First-principles data

Crystal & Space group & System & Method & Remark & Result \\
\hline
monoclinic HfO₂ & P2₁/c & defect pair of a tungsten dopant on a hafnium site and a lanthanum dopant on a hafnium site & HSE06 hybrid DFT & some electrons of La_Hf–W_Hf(-4) may be the host's own; some electrons of W_Hf(-3) may be the host's own & complex binding energy (Fermi level at the conduction band minimum, positive = bound) 0.02 eV \\
monoclinic ZrO₂ & - & defect pair of a tantalum dopant on a zirconium site and a silicon dopant on a zirconium site & HSE06 hybrid DFT & - & complex binding energy (Fermi level at the host's own trapped hole's level, positive = bound) 0.12 eV; complex binding energy (Fermi level in the middle of the gap, positive = bound) 0.31 eV; complex binding energy (neutral pair from neutral constituents, positive = bound) 0.15 eV \\
alpha-GaN & - & defect pair of a cadmium dopant on a gallium site and a cadmium dopant on a gallium site & r2SCAN meta-GGA & - & complex binding energy (Cd_Ga× + Cd_Ga• → (Cd_Ga-Cd_Ga)•, positive = bound) 0.20 eV; complex binding energy (Cd_Ga× + Cd_Ga× → (Cd_Ga-Cd_Ga)×, positive = bound) 0.21 eV; complex binding energy (Cd_Ga′ + Cd_Ga× → (Cd_Ga-Cd_Ga)′, positive = bound) 0.19 eV; complex binding energy (Cd_Ga′ + Cd_Ga′ → (Cd_Ga-Cd_Ga)′′, positive = bound) -0.55 eV \\
ordered Hf₀.₅Zr₀.₅O₂ & Pc & defect pair of a zirconium vacancy defect and a silicon dopant on a hafnium site, chemically ordered alloy & HSE06 hybrid DFT & Si_Hf–v_Zr(-4) may not be converged; Si_Hf–v_Zr can rearrange into a lower defect; v_Zr can rearrange into a lower defect & complex binding energy (Fermi level in the middle of the gap, positive = bound) 1.77 eV \\